Computed values

YRhBi [Pnma]; r2SCAN meta-GGA; volume of the conventional unit cell (12 atoms) 269.2 Å³